{"formula": "cubic Laves phase Pt2Ce", "xc": "r²SCAN", "unscreened Drude ħω_p [eV]": 2.46, "ħω of the lowest plasmon [eV]": 12.66, "plasmonic figure of merit −ε′/ε″ at 633 nm": 0.14, "αs (opaque sample) [%]": 39, "T_vis of a 10 nm film [%]": 21, "mean ε2 over 800–2500 nm (interband only, no Drude term)": 53}
{"formula": "InZr3C2", "sg": "P6_3/mmc, hexagonal", "xc": "r²SCAN", "unscreened Drude ħω_p [eV]": 3.56, "smallest principal value of unscreened ħω_p [eV]": 1.87, "ħω of the lowest plasmon [eV]": 15.96, "αs (opaque sample) [%]": 49, "T_vis of a 10 nm film [%]": 26, "hyperbolic bandwidth [eV]": 0.00}
{"formula": "ZnPtPdY", "sg": "R3m, rhombohedral", "xc": "r²SCAN", "unscreened Drude ħω_p [eV]": 5.06, "smallest principal value of unscreened ħω_p [eV]": 3.70, "ħω of the lowest plasmon [eV]": 12.27, "plasmonic figure of merit −ε′/ε″ at 633 nm": 0.31, "αs (opaque sample) [%]": 36, "T_vis of a 10 nm film [%]": 34}
{"formula": "Pd9Sc2Ca", "sg": "R-3m, rhombohedral", "xc": "r²SCAN", "unscreened Drude ħω_p [eV]": 3.43, "smallest principal value of unscreened ħω_p [eV]": 2.54, "ħω of the lowest plasmon [eV]": 8.67, "plasmonic figure of merit −ε′/ε″ at 633 nm": 0.32, "αs (opaque sample) [%]": 38, "T_vis of a 10 nm film [%]": 26}
{"formula": "Ru4MgSc3", "sg": "R-3m, rhombohedral", "xc": "r²SCAN", "unscreened Drude ħω_p [eV]": 4.48, "smallest principal value of unscreened ħω_p [eV]": 4.30, "ħω of the lowest plasmon [eV]": 10.65, "plasmonic figure of merit −ε′/ε″ at 633 nm": 1.0, "αs (opaque sample) [%]": 33, "T_vis of a 10 nm film [%]": 53}
{"formula": "Cu3CaBa4O9", "sg": "Pm-3n, cubic", "xc": "r²SCAN", "unscreened Drude ħω_p [eV]": 2.36, "ħω of the lowest plasmon [eV]": 1.40, "photon-energy span of the clear window above the plasmon [eV]": 0.00, "αs (opaque sample) [%]": 76, "T_vis of a 10 nm film [%]": 86, "mean ε2 over 800–2500 nm (interband only, no Drude term)": 3.2}
{"formula": "Cu6CaAs4", "sg": "I4/mmm, tetragonal", "xc": "r²SCAN", "unscreened Drude ħω_p [eV]": 4.40, "smallest principal value of unscreened ħω_p [eV]": 4.01, "ħω of the lowest plasmon [eV]": 15.61, "plasmonic figure of merit −ε′/ε″ at 633 nm": 0.03, "αs (opaque sample) [%]": 49, "T_vis of a 10 nm film [%]": 44}
{"formula": "Ag2RhY", "sg": "I4/mmm, tetragonal", "xc": "r²SCAN", "unscreened Drude ħω_p [eV]": 4.31, "smallest principal value of unscreened ħω_p [eV]": 4.06, "ħω of the lowest plasmon [eV]": 6.96, "αs (opaque sample) [%]": 48, "T_vis of a 10 nm film [%]": 26, "hyperbolic bandwidth [eV]": 0.00}
{"formula": "Y3AsSe2", "sg": "P-3m1, trigonal", "xc": "r²SCAN", "unscreened Drude ħω_p [eV]": 5.43, "smallest principal value of unscreened ħω_p [eV]": 5.35, "ħω of the lowest plasmon [eV]": 1.95, "photon-energy span of the clear window above the plasmon [eV]": 0.16, "αs (opaque sample) [%]": 44, "T_vis of a 10 nm film [%]": 82}
{"formula": "Zn4ScCa", "sg": "Pmmm, orthorhombic", "xc": "r²SCAN", "unscreened Drude ħω_p [eV]": 4.83, "smallest principal value of unscreened ħω_p [eV]": 3.75, "ħω of the lowest plasmon [eV]": 12.35, "plasmonic figure of merit −ε′/ε″ at 633 nm": 0.67, "αs (opaque sample) [%]": 35, "T_vis of a 10 nm film [%]": 38}
{"formula": "GaNiCoTa", "sg": "F-43m, cubic", "xc": "r²SCAN", "unscreened Drude ħω_p [eV]": 1.62, "ħω of the lowest plasmon [eV]": 16.79, "αs (opaque sample) [%]": 48, "T_vis of a 10 nm film [%]": 29, "mean ε2 over 800–2500 nm (interband only, no Drude term)": 40}
{"formula": "In5Au2Sr", "sg": "Immm, orthorhombic", "xc": "r²SCAN", "unscreened Drude ħω_p [eV]": 4.88, "smallest principal value of unscreened ħω_p [eV]": 4.47, "ħω of the lowest plasmon [eV]": 11.00, "plasmonic figure of merit −ε′/ε″ at 633 nm": 0.62, "αs (opaque sample) [%]": 29, "T_vis of a 10 nm film [%]": 16}